First-principles data

[r²SCAN+rVV10] Mg2Cd2Nb2O9 (P-3c1, no. 165): volumetric mass density = 5.66 g/cm^3, energy relative to the most stable decomposition products = 52 meV atom⁻¹, E_coh = 5.56 eV per atom
[r²SCAN+rVV10] Sr4FeO5 (Cmcm, no. 63): volume per atom = 16.1 Å³/atom
[r2SCAN] Mn4SnSe2 (I4/mmm, no. 139): volumetric mass density = 5.09 g/cm^3, energy relative to the most stable decomposition products = 99 meV atom⁻¹, E_coh = 3.49 eV per atom
[LDA] ordered Ga0.5Al0.5P0.5Sb0.5(11-20) surface (R3m, no. 160), d_slab = 8.2 Å: theoretical min. direct gap = 1.177 eV
[LAK] wurtzite aluminum arsenide: hole effective mass m_h* harmonically averaged over directions = 0.333 m_0
[r2SCAN] pyrite-type ruthenium disulfide (Pa-3, no. 205): r2SCAN electronic dielectric constant = 14.48
[r2SCAN] YRh2Pb (Fm-3m): magnetic moment = 0.21 Bohr magnetons per atom
[r2SCAN] ScCu2C2 (P-3m1, no. 164): volumetric mass density = 6.00 g/cm^3, energy relative to the most stable decomposition products = 526 meV atom⁻¹, E_coh = 5.14 eV per atom, total density of states (TDOS) at E_F = 0.75 per eV per atom
[r2SCAN] t-tellurium: theoretical min. direct gap = 0.518 eV [observed: band gap = 0.32 eV (hexagonal, electrical conductivity)]
[PET-OMAD-S (machine-learned potential)] ordered In0.2Ga0.4Al0.4As(100) surface (I-4m2, no. 119), d_slab = 4.1 Å: surface energy = 0.57 J m-2
[PBEsol] Hf2CP (R3m): in-plane ρλ product = 19.24 10⁻¹⁶ Ω m², ρ_0 × λ (∥ c) = 13.31 10⁻¹⁶ Ω m²
[r²SCAN+rVV10] KI2O5F (P2_1, no. 4): max. k_t² = 27.8 %, largest d_33 over all crystal orientations = 22.5 pC/N, maximum longitudinal piezoelectric stress coefficient = 0.89 C/m2, maximum effective transverse piezoelectric coefficient e31,f = 0.28 C/m2, maximum piezoelectric voltage constant g_33 = 335.9 mV m/N, maximum piezoelectric energy-harvesting FOM (e31,f)²/(ε_0ε_r) = 1.3 GPa
[HSE06] La2Be2O5 (C2/c): magnetic moment = 0.00 Bohr magnetons per atom
[HSE06+D3] La2GeI2 (P-3m1, no. 164): magnetic moment = 0.00 Bohr magnetons per atom
[HSE06] CsInBiSb (Cmme, no. 67): theoretical band gap = 0.74 eV
[r²SCAN+rVV10] K3ErV2O8 (P-3m1) (remark: 4f levels left out): theoretical minimum direct energy gap = 3.91 eV
[r2SCAN] SnGe2Te3 (P3m1, no. 156): ε_∞ = 39.42
[r2SCAN] Li2RhH2 (I4/mmm, no. 139): volumetric mass density = 4.39 g/cm^3, energy relative to the most stable decomposition products = 31 meV atom⁻¹, total density of states (TDOS) at E_F = 0.22 per eV per atom
[r2SCAN] LiVN2 (I-42d, no. 122): volume per atom = 11.2 Å³/atom
[r2SCAN] Gd2Cr2C3 (C2/m): volumetric mass density = 7.83 g/cm^3, E_coh = 5.69 eV per atom, total density of states (TDOS) at E_F = 0.43 per eV per atom
[a symmetry test for piezoelectricity] Li2YIO6 (R-3): maximum piezoelectric energy-harvesting FOM (e31,f)²/(ε_0ε_r) = 0.0 GPa, hydrostatic piezoelectric coefficient d_h = 0.0 pC/N, largest shear piezoelectric strain constant = 0.0 pC/N, maximum thickness-shear electromechanical coupling coefficient k² = 0.0 %
[PBEsol] LiBC (P63/mmc), -0.5% uniaxial strain along [1-100]: volume per atom = 7.5 Å³/atom
[PET-OMAD-S (machine-learned potential)] In2AlP2As (I-4m2): heat of formation = -0.30 eV per atom
[r2SCAN] Sr2MgMn2P2O2 (I4/mmm, no. 139): magnetic moment = 0.00 Bohr magnetons per atom